Simulation summary

Crystal  Symmetry  Method  Result
CdSbP  P41212  HSE  unit cell volume (Z = 8) 700.1 Å³
VRuRhPt  Pmmm  optB88-vdW  conventional cell volume 56.73 Å³; number of atoms in the cell 4
KYIn₂I₂Cl₄  P1  r²SCAN  cell volume 372.6 Å³; number of atoms in the cell 10; volume per atom 37.26 Å³
hexagonal NbB₂  -  AM05  unit-cell volume (Z = 1) 27.18 Å³; volume per atom 9.060 Å³
γ-TiCu  P4/nmm  PET-OMAD-S (machine-learned potential)  cell volume V 55.27 Å³; number of atoms in the cell 4
Cd₄Hg₂S₃TeSe₂  Cm  HISS  unit-cell volume (24 atoms) 666.4 Å³
ThCo  Cmcm  GGA-PBE  unit-cell volume (Z = 4) 165.7 Å³; volume per atom 20.71 Å³
Ca₂InGaN₂  P4mm  r2SCAN+SOC  cell volume 102.2 Å³; number of atoms in the cell 6; volume per atom 17.03 Å³